Calculated properties

ScHSSe [Cmc2_1, #36], (010) in-plane biaxial strain of +1% | rev-vdW-DF2 | hole mass (harmonic mean over directions): 0.497 m_e | median energy of the optical transitions: 4.443 eV | energy relative to the unstrained cell: 1.321 meV/atom | mean in-plane stress, positive in tension: 1.041 GPa
Rh2CrSe4 [C2/m, #12], collinear up-up-down state | r²SCAN | net moment: 0.17 μB per atom
Pd3Mn2O8 [C2/m, #12] | r²SCAN+U | net moment: 0.00 μB per atom
BeAl2SiN4 [Pc], (110) surface | r²SCAN+rVV10 (remark: may be polar) | surface energy: 2.60 J/m²
RuPdAl2 [P4/mmm] | r²SCAN | field gradient's asymmetry (Al): 0.56 | quadrupole coupling size (Al): 4.87 MHz | highest NQR line (Al): 1.38 MHz
Cu7Zn5 [P-1] | r²SCAN | shear modulus: 47 GPa | Young's modulus: 127 GPa
CaLaCu2Si2 [P-3m1] | r²SCAN | shear modulus: 45.4 GPa | Young's modulus: 113 GPa | Poisson ratio: 0.25 | density: 4.84 g/cm³ | hydrostatic bulk modulus: 72.4 GPa | universal anisotropy index: 0.26
hafnium disulphide [R-3m, #166], conduction-band electrons | HSE06 + SOC | Seebeck coefficient at 900 K (doping 1e+18 per cm³): -714 μV/K | Seebeck coefficient at 900 K (doping 1e+19 per cm³): -516 μV/K | Seebeck coefficient at 900 K (doping 1e+20 per cm³): -320 μV/K | Seebeck coefficient at 900 K (doping 1e+21 per cm³): -143 μV/K
PaCl4 [I41/a] | r²SCAN+rVV10 | net moment: 0.20 μB per atom
YLa3O4F4 [I4mm, #107] | GGA-PBEsol | mean electronic relative permittivity: 3.616 | long-wavelength refractive index (mean over directions): 1.902 | birefringence (extraordinary less ordinary index): -0.120
Mn2CoIr [I-4m2] | r²SCAN | site moments (Co): 1.89 μB | site moments (Ir): 0.34 μB
Bi2Te2S(0001) on a Si(100) substrate, coincidence cell 4 | r²SCAN+rVV10 | work of separation: 0.681 J/m² | shortest distance across: 2.60 Å
Ba4KAs3O [I4/mcm, #140] | r²SCAN + SOC | valence spin splitting: 0.00 meV | valence spin splitting coefficient α: 0.00 eV Å | conduction spin splitting: 0.00 meV | conduction spin splitting coefficient α: 0.00 eV Å
Pu3K3SbSe8 [R-3m, #166] | r²SCAN+rVV10 | states at the Fermi level per eV per atom of its element (Pu 6d): 0.057 | states at the Fermi level per eV per atom of its element (Pu 5f): 3.06 | states at the Fermi level per eV per atom of its element (Sb 5s): 0.085 | states at the Fermi level per eV per atom of its element (Sb 5p): 0.005 | states at the Fermi level per eV per atom of its element (Se 4p): 0.078
NdKTe2 [R-3m, #166] | r²SCAN + SOC | undoped Seebeck coefficient (a, 600 K): 70 μV/K | undoped Seebeck coefficient (a, 900 K): -61 μV/K | undoped Seebeck coefficient (c, 600 K): -661 μV/K | undoped Seebeck coefficient (c, 900 K): -463 μV/K
Y4Ni3Rh [Pmm2] | r²SCAN | states at the Fermi level: 0.70 per eV per atom
K3Ag3Sb2 [R-3m] | GGA-PBEsol | lowest optical phonon at the zone centre (negative if imaginary): 54.30 cm⁻¹
Sn2RuTh6 [P-62m, #189] | r²SCAN | absorption of a small sphere in water (400 to 700 nm): 15 μm²/μm³ | absorption of a small sphere in water (700 to 1350 nm): 3.4 μm²/μm³
Rh2Mn2MgO8 [Imm2, #44], start: r²SCAN | G0W0@r²SCAN | band gap by G0W0 from r2SCAN: 2.03 eV | least direct gap within one spin by G0W0 from r2SCAN: 2.13 eV | splitting of the conduction edge between the spins by G0W0 from r2SCAN: 0.00 eV | splitting of the valence edge between the spins by G0W0 from r2SCAN: 0.00 eV
CrMgKF6 [P-31c, #163] | r²SCAN+U shifted to the HSE06 gap | onset of direct absorption at 1 per μm: 6.05 eV | theoretical onset above band gap: 0.04 eV | onset of direct absorption at 10 per μm: 8.57 eV | direct absorption at 589 nm: 0.00 per μm | efficiency of an ideal solar cell 0.5 μm thick by direct absorption: 0.0 %
C20H16Br4FeS8Se8 [P-1, #2], (010) plane strained biaxially by -2.4%, remaining dimensions unchanged | DFT-LDA | density of states within about 0.4 eV of the Fermi level: 0.118 states/eV per atom | spin polarisation near the Fermi level: -41.88 % | largest spin moment on one atom: 3.470 μB
aluminium nitride, H_i-Ge_Al | r²SCAN | transition level above valence band (+2/0): 2.07 eV | transition level above valence band (0/-2): 4.51 eV
ReAg2KBr8 [P-1, #2] | r²SCAN+rVV10 shifted to the HSE06 gap | refractive index at long wavelengths: 3.85 | electronic permittivity: 14.8 | refractive index at 589 nm: 1.89 | birefringence at long wavelengths: 3.014 | birefringence at 589 nm: 1.592 | onset of direct absorption at 1 per μm: 0.54 eV
Al3GaP2AsSb [Pmm2] | HISS | mean electron mass: 0.27 electron masses